DFT results

## Zr2FeAl3 (P63/mmc)
r2SCAN results
ΔE_f: -0.5 eV per atom

## CaAu3Sn3 (P21/m)
PET-OMAD-S (machine-learned potential) results
remark: doubtful: it relaxed to a cell whose proportions differ from the given one's by over 8%
ΔE_f: -0.4 eV per atom

## SrGa₆ (P4/mmm)
optPBE-vdW results
ΔE_f: -0.3 eV per atom

## Sr₂Mn₃O₈ (C2/m)
r²SCAN+U results
ΔE_f: -2.4 eV per atom